First-principles data

| crystal | symmetry | theory | r²SCAN bandgap excluding SOC [eV] | experiment |
|---|---|---|---|---|
| C2H4N2O2 | P21/c | r²SCAN | 2.44 | - |
| CsAuS2 | P4/mbm, No. 127 | r²SCAN | 1.21 | - |
| HfTiCo2Sb2 | Pm, No. 6 | r²SCAN | 1.23 | - |
| CdAsCl | P21/m | r²SCAN | 0.35 | - |
| KNaCa2Cl6 | R3, No. 146 | r²SCAN | 6.25 | - |
| Ge4Te3S | P2/c, No. 13 | r²SCAN | 0.40 | - |
| Ba2AlSbSe5 | Cmc2_1, No. 36 | r²SCAN | 1.62 | - |
| Al5O3N3 | Pmm2, No. 25 | r²SCAN | 4.16 | - |
| RbKNaH3 | P2_1/m, No. 11 | r²SCAN | 3.55 | - |
| HgC3NH4Br2 | P-1, No. 2 | r²SCAN | 2.87 | - |
| FrPaAs2 | R-3m | r²SCAN | 1.25 | - |
| C10H17N3PbS2 | P-1, No. 2 | r²SCAN | 2.35 | - |
| C2H4F2O6Pb2S2 | C2/c, No. 15 | r²SCAN | 4.98 | - |
| Tl3PS4 | Pnma, No. 62 | r²SCAN | 2.23 | band gap 2.0 eV (from S K emission and absorption edges, error 0.2 eV, X-ray emission and absorption) |
| SrGa2Br4 | C2/m | r²SCAN | 2.73 | - |
| Na2TeO3 | P2_1/c, No. 14 | r²SCAN | 3.69 | - |
| Ba3TeS2 | Immm, No. 71 | r²SCAN | 2.05 | - |
| SnBrCl | Pnma, No. 62 | r²SCAN | 2.96 | - |
| RbH2PO2 | Pnma, No. 62 | r²SCAN | 5.78 | - |
| λ-LaBO3 | - | r²SCAN | 5.26 | - |
| YCuO3 | Pnma, No. 62 | r²SCAN | 0.47 | - |
| RbAcNb2O7 | P4/mmm, No. 123 | r²SCAN | 2.07 | - |
| ZrTi2O6 | Cm, No. 8 | r²SCAN | 3.44 | - |
| Sr3Ca5Te8 | R-3m, No. 166 | r²SCAN | 1.98 | - |